BaRhF5 (P212121), at 600 K by r²SCAN -> frequency below which heat is carried (50%) 42 cm-1, frequency below which heat is carried (90%) 115 cm-1
Ca2CoNbO6 (P21/c), at 300 K by r2SCAN+U -> frequency below which heat is carried (50%) 80 cm-1, frequency below which heat is carried (90%) 253 cm-1
SrNiC2 (Amm2), at 300 K by r²SCAN -> frequency below which heat is carried (50%) 91 cm-1, frequency below which heat is carried (90%) 198 cm-1
AgCo5S8 (F-43m), at 300 K by r²SCAN -> frequency below which heat is carried (50%) 40 cm-1, frequency below which heat is carried (90%) 151 cm-1
Sc2VMoO6 (R3), at 300 K by r2SCAN+U -> frequency below which heat is carried (50%) 84 cm-1, frequency below which heat is carried (90%) 227 cm-1
Ba2ZnS3 (Pnma), at 600 K by r2SCAN+rVV10 -> frequency below which heat is carried (50%) 37 cm-1, frequency below which heat is carried (90%) 91 cm-1
Ba2YbSbO6 (Fm-3m), at 600 K by r²SCAN -> frequency below which heat is carried (50%) 73 cm-1, frequency below which heat is carried (90%) 181 cm-1
SrGeO3 (C2/c), at 600 K by r²SCAN -> frequency below which heat is carried (50%) 60 cm-1, frequency below which heat is carried (90%) 408 cm-1